r²SCAN+rVV10 with HSE06 band edges predicts that a BeTe(100) [F-43m]/CuAlO2(10-10) [P63/mmc] heterostructure has a VBO (film − the substrate) of 2.05 eV and a CBO (film − the substrate) of 0.933 eV. r²SCAN with HSE06 band edges gives C on O's site in theta-Al2O3 in C2/m (site 4i at 0.5 0 0.76, in the growth that favours it most) (remark: further charges may be stable) a formation energy at the VBM for charge state -2 of 13.72 eV. r²SCAN+rVV10 gives GeVTe3 in P-1 a N(E_F) of 0.093 per eV per atom. r2SCAN gives the Ga_Mg–H_i pair in magnesia in Fm-3m, #225 a metastable E(+2/+1) - E_VBM of 3.67 eV, a metastable E(+1/0) - E_VBM of 2.89 eV, a metastable E(0/−1) - E_VBM of 5.67 eV and a metastable E(−1/−2) - E_VBM of 5.25 eV. r²SCAN+rVV10 gives C16H10Br12 in P-1, #2 a C24 of 0.1 GPa, a C25 of -2.0 GPa, a C26 of 2.3 GPa, a C34 of 0.9 GPa, a C35 of -0.4 GPa and a C36 of 0.3 GPa. r²SCAN+rVV10 predicts that Mg10(CN2)9BrCl in P2/m has a formation energy of -0.9 eV atom⁻¹. r2SCAN gives BaIn2O4 in Pnma, #62 a largest ω_LO among the polar modes of 553 1/cm. HSE06 gives the Ga_In–V_In pair in bixbyite indium sesquioxide an E(0/−1) - E_VBM of 2.21 eV, an E_CBM - E(0/−1) of 0.39 eV, an E(−1/−3) - E_VBM of 2.23 eV and an E_CBM - E(−1/−3) of 0.38 eV. r²SCAN+rVV10 predicts that W3MoSeTe7 in P3m1, #156 has a lattice parameter along the a axis of 3.508 angstrom and a unit-cell parameter c of 28.16 angstrom. r2SCAN predicts that Nb2Si2O8(SO4) in Cc, #9 (remark: signs depend on the cell's orientation) has a r11^ion of 1.64 pm/V, a r23^ion of 1.49 pm/V, a r42^ion of 1.17 pm/V, a r33^ion of 0.92 pm/V, a r13^ion of -0.84 pm/V and a r31^ion of 0.94 pm/V. r²SCAN+rVV10 predicts that C20H10Cl6O2 in P-1, #2 has an average volume per atom of 12 Å3/atom. HSE06+SOC gives Ba3As2P in P-62m an intrinsic Seebeck coefficient at 600 K with DOS scattering of -760 uV/K and an intrinsic Seebeck coefficient at 900 K with DOS scattering of -531 uV/K. r²SCAN+rVV10 shifted to the HSE06 gap predicts that RbCuCl4 in P21/c, #14 has a refractive index in the long-wavelength limit of 2.09, a high-frequency dielectric constant ε_∞ of 4.36, a refractive index at a wavelength of 589 nm of 2.92, a zero-frequency electronic birefringence Δn(0) of 0.251, an optical anisotropy Δn (589 nm) of 1.046 and a direct absorption onset at α = 1 μm⁻¹ of 2.02 eV. PBE0 gives ZnHfO3 in R-3, #148 a formation energy of -2.7 eV atom⁻¹. r2SCAN predicts that Yb2SiS4 in P21/m has a minimum Si–S interatomic distance of 2.11 angstrom and a minimum Yb–S interatomic distance of 2.79 angstrom. r²SCAN+SOC predicts that Rb2Ag2SeTe in P-6m2, #187 (-3% biaxial strain in the (10-10) plane) has a strain energy per atom of 9.445 meV per atom and a mean biaxial stress (tension positive) of -1.641 GPa. r²SCAN+rVV10 gives CdZn2Se3 in Cc, #9 a computed smallest direct gap of 1.51 eV. LAK gives HfTa2SiC4 in P3m1, #156 a computed E_gap of 0.0 eV. r2SCAN predicts that Ir2CoNi in C2/m, #12 (+1.5% uniaxial strain along [100], other dimensions held) has a lowest zone-center optical phonon frequency (negative if imaginary) of 106.7 1/cm. r2SCAN gives RhIr3Al4 in I4/mmm, #139 a formation energy of -1.1 eV atom⁻¹. r2SCAN gives Sr3CaRhO6 in R-3c, #167 (remark: without LO-TO splitting) a top zone-centre optical mode of 587 1/cm. r²SCAN+rVV10 predicts that Al4Sb3As in P-43m has an ω_max of 360 1/cm, a mean vibrational frequency of 208 1/cm, a Debye characteristic temperature from the first moment of the phonon spectrum of 400 K, a widest gap in the phonon density of states of 125 1/cm, a ZPVE of 38.7 meV per atom and a specific heat c_v at 298 K of 0.328 J g⁻¹ K⁻¹. r2SCAN predicts that the (11-20) surface of Ba2NiSn6 in P-3m1 (no spin) has a surface energy γ of 0.4 J/m2. HSE06 gives Fe4Pt3Ni5 in Amm2, #38 a N(E) within ~0.4 eV of E_F of 0.273 states/eV per atom, a DOS spin polarization near E_F of -43.07 % and a maximum site-projected spin moment of 3.538 μ_B. r²SCAN+rVV10 predicts that Al2TeS2 in I41md, #109 has a C11 of 71.9 GPa, a C12 of 10.9 GPa, a C13 of 17.8 GPa, a C33 of 60.4 GPa, a C44 of 26.0 GPa and a C66 of 17.5 GPa. r2SCAN gives the Au2Ga–InGaP2(001) interface an interfacial energy σ of 0.27 J/m2. r2SCAN predicts that SrCuW2O8 in P-1, #2 has a m_e* at 11° from b of 3.1 m_e and an electron effective mass in a direction tilted 11 degrees from the a axis of 9.1 m_e. MS-PBEl gives Ru4CuAl5 in P4/mmm, #123 a computed E_gap of 0.0 eV. HSE06 predicts that V2MoTiN4 in P-6m2, #187 (on the lattice of V2MoCrN4) has a bulk modulus B of 436 GPa. r²SCAN+rVV10 predicts that antimony arsenide in C2/m, #12 has an exfoliation energy per unit area of 29.0 meV Å⁻², an energy cost per atom of exfoliating a layer of 135 meV per atom and a monolayer ionization potential of 4.40 eV. r²SCAN with HSE06 band edges predicts that the Sb_Si defect in triboron silicide in Imma, #74 (site 8i at 0.23 0.25 0.56, in the growth that favours it most) (remark: further charges may be stable) has a defect formation energy at mid-gap of 0.41 eV. r2SCAN predicts that Ge on La's site next to Zr on La's site in hexagonal La2O3 in P-3m1 has a metastable E(+2/+1) - E_VBM of 3.10 eV and a metastable E(−1/−2) - E_VBM of 3.47 eV.